Computed values

At the r2SCAN level, B11 ZrAg shows a mean on site force constant (Zr) of 143 N/m and a mean on site force constant (Ag) of 85 N/m.
According to r2SCAN+rVV10, the (111) surface of C10H12Br4N2Pb (C2/m) (ending in Br over Br and 2 H) has an outer atoms move out from slab middle (Br) of -0.03 Å.
At the r2SCAN level, NbW7 (P4/mmm) shows a volume of 16.2 Å³ per atom.
At the PBEsol level, the (100) surface of NbAu (Cmme) (3.6 Å film) shows a density of states within about 0.2 eV of the Fermi level of 0.797 states/eV per atom.
According to HSE06, a (100) surface slab of silver nickelate (AgNiO₂) (roughly 10 angstroms thick, using the ordered phase's crystallographic axes, outermost oxygen atoms replaced by selenium) (remark: doubtful: the k-mesh, or the interpolation on it, may be too coarse) has a net magnetic moment of 0.33 μB per atom.
According to HSEsol, triclinic Cu₈In₄Al₄OS₁₅ (#1) (spin polarization neglected) has a density of 4.27 g/cm³.
At the r2SCAN level, orthorhombic HfV₄B₂ (#65) shows a net magnetic moment of 0.00 μB per atom.
According to r2SCAN, triclinic La₃NiSiS₇ (#1) has an electron density of states mass of 7.3 m_e, an effective density of conduction states at 300 K of 4.9e+20 per cm³, a distance to the next conduction band of its spin of 0.35 eV, a hole mass of 30 m_e, a hole density of states mass of 9.6 m_e and an effective density of valence states at 300 K of 7.5e+20 per cm³.
At the HSE06 level, monoclinic C₁₄H₂₀FNOS (#4) shows a calculated least direct gap of 4.83 eV and a calculated band gap with spin-orbit coupling of 4.81 eV.
At the PET-MAD-S 1.6 (machine-learned potential) level, 6H-Ba₄Ta₂O₉ (#176) (uniaxially strained by -2.4% along [11̄00]) shows an energy relative to the unstrained cell of 3.070 meV/atom and a uniaxial stress, positive in tension of -2.364 GPa.
According to HSE06, As on Si's site next to As on Si's site in 4H-SiC (P63mc) (remark: a level of As_Si–As_Si(0) may be missing; shallow levels aren't counted) has a lowest stable charge of 0 e.
At the r2SCAN level, tetragonal SrAu₄GaAl₈ (#99) shows a plasma frequency of 5.05 eV, a rms Fermi velocity of 7.78 ×10⁵ m/s, a resistivity times mean free path of 16.0 ×10⁻¹⁶ Ω m², a lowest plasma frequency of 2.98 eV, a highest plasma frequency of 5.82 eV and a resistivity times mean free path along best axis of 12.4 ×10⁻¹⁶ Ω m².
According to r2SCAN+rVV10, F-43m BeSe(110) on C2/m Na5NpO6(010) has a work of separation of 0.63 J/m², a shortest distance across of 1.50 Å and an interface dipole of 2.70 eV.
At the r2SCAN level, tetragonal Sc₅Al₂Sn (#140) shows a mean Bader basin volume (Sc) of 14.5 Å³, a mean Bader basin volume (Al) of 31.7 Å³ and a mean Bader basin volume (Sn) of 40.1 Å³.
At the r2SCAN with HSE06 band edges level, a Ta_Li center in β-lithium orthotantalate (8f site, fractional coordinates 0.04, 0.1, 0.13) (remark: further charges may be stable) shows a transition level above valence band (+4/+2) of 3.95 eV, a transition level below conduction band (+4/+2) of 2.26 eV, a transition level above valence band (+2/+1) of 4.42 eV, a transition level below conduction band (+2/+1) of 1.79 eV, a transition level above valence band (+1/0) of 4.61 eV and a transition level below conduction band (+1/0) of 1.60 eV.
According to r2SCAN+U, orthorhombic CsAgNpCl₆ (#74) has a band centre from the valence band top (filled shells, Np 5f) of -1.80 eV, an electrons per atom (filled shells, Cl 3p) of 5.4 and a band centre from the valence band top (filled shells, Cl 3p) of -2.55 eV.